compound, symmetry, system, functional, remark, result
potassium cadmium plutonium oxide (K3CdPu2O9), No. 8, -, r2SCAN+U, -, net spin moment (with spin-orbit coupling) 0.91 μB per formula unit
Hf3Ni2Si3, Cmcm, -, DFT-r2SCAN, -, interband ε2 (3 eV) 14; interband ε2 (5 eV) 9.8
intermetallic YMgAgIn, No. 216, -, DFT-r2SCAN, "metallic, and in good metals electrons carry most of the heat", bulk over shear modulus 2.49; longitudinal sound speed 4.02 km/s; transverse sound speed 2.06 km/s; mean sound speed 2.31 km/s; Debye temperature 243 K; minimum lattice thermal conductivity 0.57 W/(m K)
zirconium titanium platinum sulfide (Zr2TiPtS8), No. 10, "under uniaxial strain of +3.6% in the [010] direction, other dimensions fixed", r2SCANh, -, calculated smallest direct gap 1.372 eV
rubidium potassium lead arsenide (RbKPb2As2), No. 156, -, r2SCAN+rVV10, -, nearest neighbours (Pb–As) 2.82 Å; nearest neighbours (K–As) 3.24 Å; nearest neighbours (Rb–As) 3.35 Å
strontium calcium plutonium nitride (Sr3CaPu2N6), No. 12, -, r2SCAN shifted to the HSE06 gap, -, refractive index at long wavelengths 2.67; electronic permittivity 7.10; refractive index at 589 nm 2.81; birefringence at long wavelengths 0.416; birefringence at 589 nm 0.283; onset of direct absorption at 1 per μm 1.56 eV
Zr3NiPt2Zn2Al, No. 38, -, DFT-r2SCAN, -, plasma frequency 3.42 eV; rms Fermi velocity 3.65 ×10⁵ m/s; resistivity times mean free path 17.6 ×10⁻¹⁶ Ω m²; lowest plasma frequency 1.89 eV; highest plasma frequency 5.10 eV; resistivity times mean free path along best axis 9.08 ×10⁻¹⁶ Ω m²
intermetallic LaMg2Zn3, No. 191, -, DFT-r2SCAN, -, quadrupole coupling size (Mg) 3.91 MHz; highest NQR line (Mg) 1.17 MHz; field gradient Vzz (Zn) 1.31 ×10²¹ V/m²; field gradient's asymmetry (Zn) 0.82; quadrupole coupling size (Zn) 3.85 MHz; highest NQR line (Zn) 1.05 MHz
80SiO2–20TiO2 glass (mol%), -, -, r2SCAN+rVV10, a learned potential made the glass; the cells have voids, harmonic heat capacity (100 K) 0.264 J/(g K); harmonic heat capacity (150 K) 0.409 J/(g K); harmonic heat capacity (200 K) 0.531 J/(g K); harmonic heat capacity (250 K) 0.632 J/(g K); harmonic heat capacity (300 K) 0.717 J/(g K); harmonic heat capacity (400 K) 0.844 J/(g K)
intermetallic MnCo5Ga2, No. 139, -, DFT-r2SCAN, -, interband ε2 (3 eV) 14; interband ε2 (5 eV) 7.5
Cu2ZnGeS3Te, No. 8, [001]–[010] shear strain: +1.5%, DFT-HSE06, -, lowest optical phonon at the zone centre (negative if imaginary) 71.46 cm⁻¹
Ti2Pd3Cu, P4mm, -, DFT-r2SCAN, -, calculated band gap 0.00 eV
FrCmTe2, No. 194, -, r2SCAN+rVV10, -, hole mass (in the ab plane) 0.52 m_e
intermetallic Y4RuAl, No. 15, -, DFT-r2SCAN, -, mean Bader basin volume (Y) 21.8 Å³; mean Bader basin volume (Ru) 31.9 Å³; mean Bader basin volume (Al) 42.9 Å³
K2Zr(BO3)2, R-3m, "O vacancy, in the growth that favours it most", r2SCAN with HSE06 band edges, -, formation energy with Fermi level at valence band top (charge +2) -3.70 eV; formation energy with Fermi level at valence band top (charge +1) -0.94 eV; formation energy with Fermi level at valence band top (charge 0) 2.09 eV; formation energy with Fermi level at valence band top (charge -1) 7.01 eV; formation energy with Fermi level at valence band top (charge -2) 12.64 eV
SmBi3, Pm-3m, (100) surface, r2SCAN+rVV10, -, work function 4.31 eV